Simulation summary

mercuric telluride (HgTe) (P4$_2$/mnm) was studied in SevenNet-0 (machine-learned potential), where its unit-cell volume equals 312.3 Å³ and its number of atoms in the cell equals 8.
Within rev-vdW-DF2, Pt$_3$Mo (Pm$\bar{3}$m) is found to have a cell volume V of 61.72 Å³, a number of atoms in the cell of 4 and a volume per atom of 15.43 Å³.
InMgLiTeO$_6$ (R3) was studied in r²SCAN, where its volume of the conventional unit cell (hexagonal axes) equals 330.9 Å³, its number of formula units Z equals 3 and its volume per atom equals 11.03 Å³.
Hf3Zr3C2N4 (Pm) was studied in PET-OMat-S (machine-learned potential), where its unit-cell volume equals 146.6 Å³ and its number of formula units Z equals 1.
VTi$_3$S$_5$Se$_3$ (P3m1) was studied in PBE+D3(BJ), where its unit-cell volume (12 atoms) equals 227.1 Å³ and its volume per atom equals 18.93 Å³.
Within HSE06, GaMg$_2$Si (C2) is found to have a unit cell volume of 154.9 Å³ and a number of formula units Z of 2.
Within GGA-PBEsol, Al$_{10}$CuLiO$_{16}$ (P2/m) is found to have a unit cell volume (Z = 1) of 254.0 Å³.
SnPbSTe (Pmm2) was studied in SG4, where its unit cell volume (Z = 2) equals 225.0 Å³.
UI2Br4 (P-1) was studied in r2SCAN+rVV10, where its volume of the unit cell equals 259.8 Å³ and its number of atoms in the cell equals 7.
AlSrBaSbO$_6$ (F$\bar{4}$3m) was studied in r²SCAN, where its unit-cell volume equals 488.4 Å³ and its number of formula units Z equals 4.
Within r²SCAN, olivine-type beryllium aluminum oxide is found to have a unit cell volume (Z = 4) of 227.6 Å³ and a volume per atom of 8.130 Å³.
Pb5Mg2S5Se2 (R3m) was studied in MACE-MPA-0 (machine-learned potential), where its volume of the conventional unit cell (hexagonal axes) equals 1065 Å³ and its number of formula units Z equals 3.